Simulation summary

Cs2HgTaBr6 (Pmmn) | r²SCAN+rVV10 | formation energy relative to the convex hull 114 meV/atom | atomization energy per atom 3.25 eV per atom | density 4.61 g cm⁻³ | E_form (SOC) -1.288 eV per atom
CsAsBrF3 (P-1) | r²SCAN | formation energy relative to the convex hull 0.0 meV/atom | atomization energy per atom 3.48 eV per atom | density 3.90 g cm⁻³
Sn3Se2I2 (C2/m) | r²SCAN+rVV10 | formation energy relative to the convex hull 44 meV/atom | atomization energy per atom 3.13 eV per atom | density 5.33 g cm⁻³ | E_form (SOC) -0.439 eV per atom
NaB3H8 (Pmn2_1) | r²SCAN+rVV10 | formation energy relative to the convex hull 56 meV/atom | atomization energy per atom 3.44 eV per atom | density 1.10 g cm⁻³
Fe(C3H6O)2(SCN)2 (P-1) | r²SCAN+rVV10 | formation energy relative to the convex hull 219 meV/atom | atomization energy per atom 4.53 eV per atom | density 1.61 g cm⁻³
CrCsP2OS6 (C2) | r²SCAN+rVV10 | formation energy relative to the convex hull 184 meV/atom | atomization energy per atom 3.81 eV per atom | density 2.76 g cm⁻³
In5NaI6 (C2/m) | r²SCAN+rVV10 | formation energy relative to the convex hull 57 meV/atom | atomization energy per atom 2.55 eV per atom | density 4.76 g cm⁻³ | E_form (SOC) -0.607 eV per atom
SnFeAc2O6 (P2_1/c) | r²SCAN+U | formation energy relative to the convex hull 3 meV/atom | density 8.65 g cm⁻³ | E_form (SOC) -2.824 eV per atom
(NH4)2CdNi(SCN)6 (P2_1/c) | r²SCAN+rVV10 | formation energy relative to the convex hull 181 meV/atom | atomization energy per atom 4.34 eV per atom | density 2.10 g cm⁻³
Ti6Na2O13 (C2/m) | r²SCAN | formation energy relative to the convex hull 0.0 meV/atom | atomization energy per atom 6.36 eV per atom | density 3.51 g cm⁻³
V8BaO21 (P-1) | r²SCAN | formation energy relative to the convex hull 9 meV/atom | atomization energy per atom 5.88 eV per atom | density 3.67 g cm⁻³
W2Hg2O7 (P2/c) | r²SCAN | formation energy relative to the convex hull 0.0 meV/atom | atomization energy per atom 5.13 eV per atom | density 8.78 g cm⁻³ | E_form (SOC) -1.779 eV per atom
LiMgIrH6 (P-43m) | r²SCAN | formation energy relative to the convex hull 0.0 meV/atom | atomization energy per atom 3.20 eV per atom | density 5.20 g cm⁻³ | E_form (SOC) -0.480 eV per atom
UNa4Se5 (I4/m) | r²SCAN+rVV10 | formation energy relative to the convex hull 52 meV/atom | atomization energy per atom 3.69 eV per atom | density 4.89 g cm⁻³ | E_form (SOC) -1.304 eV per atom
ordered InSb0.5P0.5 (P-4m2) | r²SCAN+rVV10 | formation energy relative to the convex hull 51 meV/atom | atomization energy per atom 3.13 eV per atom | density 5.32 g cm⁻³ | E_form (SOC) -0.228 eV per atom
Bi2Ra3O6 (I4/mmm) | r²SCAN | formation energy relative to the convex hull 0.0 meV/atom | atomization energy per atom 4.47 eV per atom | density 8.87 g cm⁻³ | E_form (SOC) -2.032 eV per atom
SrTeS2 (C2/c) | r²SCAN+rVV10 | formation energy relative to the convex hull 67 meV/atom | atomization energy per atom 3.85 eV per atom | density 4.13 g cm⁻³ | E_form (SOC) -1.201 eV per atom
Cu3YPbBa2O7 (Cm) | r²SCAN | formation energy relative to the convex hull 0.0 meV/atom | atomization energy per atom 5.05 eV per atom | density 6.95 g cm⁻³ | E_form (SOC) -1.991 eV per atom
IrBiBr6 (C2) | r²SCAN+rVV10 | formation energy relative to the convex hull 34 meV/atom | atomization energy per atom 2.95 eV per atom | density 5.90 g cm⁻³ | E_form (SOC) -0.524 eV per atom
Pd2As2O7 (C2/c) | r²SCAN | formation energy relative to the convex hull 52 meV/atom | atomization energy per atom 4.02 eV per atom | density 5.30 g cm⁻³
Ba3O2Br2 (C2/m) | r²SCAN+rVV10 | formation energy relative to the convex hull 34 meV/atom | atomization energy per atom 4.93 eV per atom | density 4.84 g cm⁻³
Ca2CoNpO6 (P21/c) | r²SCAN+U | formation energy relative to the convex hull 7 meV/atom | density 6.20 g cm⁻³ | E_form (SOC) -2.986 eV per atom
HgSmRbTe3 (Cmcm) | r²SCAN+rVV10 (remark: 4f levels left out) | formation energy relative to the convex hull 0.0 meV/atom | density 6.39 g cm⁻³ | E_form (SOC) -1.170 eV per atom
PbSrSiO4 (P2_12_12_1) | r²SCAN | formation energy relative to the convex hull 0.0 meV/atom | atomization energy per atom 5.65 eV per atom | density 6.26 g cm⁻³ | E_form (SOC) -2.661 eV per atom